- kesterite Ag2ZnSnTe4, Ag-on-Zn antisite: r2SCAN+rVV10 with HSE06 band edges no. of unpaired e⁻ (charge 0) 1, no. of unpaired e⁻ (charge -1) 0.00
- Ba7SrTi8O24 in I4mm, no. 107: HSE06 (remark: without LO-TO splitting) ω_max(Γ) 813 1/cm
- Rh2Bi3 in R-3c, no. 167: r²SCAN number of electrons in occupied 4d states per Rh atom 8.5, EF-referenced center of mass of the occupied Rh 4d partial DOS -2.54 eV, number of electrons in occupied 6s states per Bi atom 1.8, EF-referenced center of mass of the occupied Bi 6s partial DOS -11.19 eV, number of electrons in occupied 6p states per Bi atom 3.1, EF-referenced center of mass of the occupied Bi 6p partial DOS -3.12 eV
- HfGa2Al in I4/mmm: r²SCAN real permittivity ε′ at 633 nm 17, imaginary permittivity ε″ at 633 nm 19
- Ni4Pd15Pt in P4/mmm, no. 123: r²SCAN local magnetic moment on Pt 0.30 μ_B
- CeMgZn2 in Fm-3m, no. 225: r²SCAN CIELAB lightness 79, CIELAB a* 5, CIELAB b* (+ yellow, − blue) 11, chroma C* 12
- Ca2InSbO6 in R3, no. 146: SevenNet-0+D3(BJ) (machine-learned potential) bulk modulus B 133 GPa
- thallium cobalt trichloride (TlCoCl3) in P63/mmc, no. 194, (10-10) biaxial strain, ε = -1.6%: TM density of states N(E) averaged over approximately EF ± 0.2 eV 0.344 states/eV per atom, spin polarization near the Fermi level -4.42 %, largest atomic spin magnetic moment 2.451 μ_B
- Sr16HfGe7O32 in P1, no spin: r2SCANh formation enthalpy -2.81 eV atom⁻¹
- RbHf6(CN2)2F21 in Cm, no. 8: r2SCANh formation enthalpy -3.34 eV atom⁻¹
- KLiCuBr4 in P-1, no. 2: r2SCAN+rVV10 closest Cu–Br contact distance 2.38 angstrom, closest Li–Br contact distance 2.55 angstrom, closest K–Br contact distance 3.29 angstrom
- MnF3 in C2/c, at 600 K: r2SCAN+U a-axis lattice thermal conductivity of a single 100 nm grain 2.3 W/mK, intragranular κ_lat along the b axis (grain size 100 nm) 1.8 W/mK, c-axis lattice thermal conductivity of a single 100 nm grain 2.5 W/mK
- Rb3Ac2PuTe6 in C2/m, no. 12: r2SCAN+rVV10 absolute difference between majority- and minority-spin VBM energies 0.43 eV, onset of opposite-spin states above the bottom of the conduction band 0.90 eV
- Sr5Ga2As6 in Pbam: r2SCAN+rVV10 energy above hull (E_hull) 4 meV/atom, E_coh 3.76 eV atom⁻¹, crystallographic density Dx 4.87 g/cm3
- La2Zn3Al5 in P-4m2, no. 115: r²SCAN imaginary part of the interband dielectric function at 3 eV 18, imaginary part of the interband dielectric function at 5 eV 6.9
- Zr2Ti4In3N3 in C2/c, no. 15: r²SCAN average Bader volume of Zr 14.4 Å^3, average Bader volume of Ti 10.6 Å^3, average Bader volume of In 25.4 Å^3, average Bader volume of N 12.2 Å^3
- monoclinic gadolinium oxide: r²SCAN (remark: the magnetic order is undecided) net spin moment 0.00 μ_B/atom
- Ti4RhZn in P4/mmm, no. 123: r²SCAN bare intraband plasma frequency ħω_p 3.64 eV, minimum unscreened plasma energy over polarizations 2.27 eV, first (lowest) plasmon energy 15.12 eV, plasmonic figure of merit −ε′/ε″ at 633 nm 0.01, solar-weighted absorptance of an optically thick sample 42 %, fraction of daylight transmitted by a 10-nm-thick film 17 %
- Ca4Pd3Cu in Pmm2, no. 25, O interstitial: r²SCAN V(host + one O atom) − V(host) 2.4 Å^3, change in total cell magnetisation on addition of one oxygen atom 0.00 μ_B
- Pt4Cd in R-3m, no. 166: r²SCAN wavenumber of the lowest-lying optical phonon at the Brillouin zone centre (negative if imaginary) 38.74 1/cm
- Zr2Co2Li in Immm, no. 71, uniaxial strain ∥ [010]: -1%: PBEsol optical reflectivity at a wavelength of 589 nm 53.10 %, n at 589 nm 3.285, Im(ñ) at 589 nm 3.107, n at 193 nm 0.760, Im(ñ) at 193 nm 2.106
- MgSb2Te4 in R-3m, no. 166, holes: r2SCAN+SOC (remark: The undoped crystal's own electrons and holes change the coefficient by 10 μV/K or more up to 10¹⁸ per cm³ at 600 K and up to 10¹⁹ at 900 K, and the second set's often at heavier doping and lower temperature too. Those values, of which some even have their sign reversed, hang on the gap, and on giving electrons and holes the same relaxation time. r2SCAN usually makes a gap too narrow. HSE06 gives these bands a gap of 0.48 eV) largest ratio of power factor to scattering time at 300 K 8.5 ×10¹⁰ W/(m K² s), largest ratio of power factor to scattering time at 600 K 32 ×10¹⁰ W/(m K² s), largest ratio of power factor to scattering time at 900 K 57 ×10¹⁰ W/(m K² s)
- hexagonal lanthanum oxide, H–H defect pair (H(i)–H(i)): HSE06 binding energy Eb for H(i)⁺¹ + H(i)⁺¹ → (H(i)–H(i))⁺² (energy released on pairing) 0.19 eV, binding energy Eb for H(i)⁻¹ + H(i)⁺¹ → (H(i)–H(i))⁰ (energy released on pairing) 0.50 eV, binding energy Eb for H(i)⁻¹ + H(i)⁻¹ → (H(i)–H(i))⁻² (energy released on pairing) -0.11 eV
- Rb3AlBi2 in Ibam, no. 72: r2SCAN shifted to the HSE06 gap+SOC a-axis refractive index at 589 nm 2.88, n (E ∥ b, λ = 589 nm) 2.84, refractive index nc at 589 nm 3.49
- PbPaBr6 in R-3, no. 148: r2SCAN+rVV10 volume magnetization μ0M 0.042 T
- Ruddlesden–Popper SrDy2Al2O7: r²SCAN hole eff. mass (ab plane) 2.4 m_e, effective mass of holes in the c direction 0.88 m_e
- Sc6Ga2N in Fm-3m, +1% biaxial strain in the (001) plane: SCAN density of states N(E) averaged over approximately EF ± 0.2 eV 0.912 states/eV per atom
- Fm-3m NdTe(100) on F-43m InAs(110): r2SCAN+rVV10 with HSE06 band edges (remark: this method failed a lab check: a barrier's change between two metals on one substrate; 4f levels left out) n-type SBH -0.63 eV, p-type SBH 0.92 eV
- Mo5PtAl2 in P-4m2, no. 115: SevenNet-0 (machine-learned potential) wavenumber of the lowest-lying optical phonon at the Brillouin zone centre (negative if imaginary) 75.24 1/cm
- KSmHP3O10 in P-1, at 600 K: r²SCAN third-order anharmonic force in classically sampled thermal configurations as a percent of the harmonic force 19, 100 × τ_4ph⁻¹/τ_total⁻¹ for heat-carrying modes 27, percentage contribution of tunneling to thermal conductivity 53
- Na2TcPb in F-43m, no spin: r²SCAN formation enthalpy 0.59 eV atom⁻¹
- melilite-type Eu2MnSi2O7, at 300 kelvin: r2SCAN+U lattice component of thermal conductivity (κl) 1.0 W/mK, isotopically pure κph 1.0 W/mK, lattice contribution to the thermal conductivity with 100 nm grains 0.88 W/mK, lattice thermal diffusivity αL 0.49 mm²/s, constant-volume volumetric heat capacity ρc_v 2.12 MJ/(m³ K), heat-capacity-weighted phonon–phonon linewidth in per cent of frequency 6.0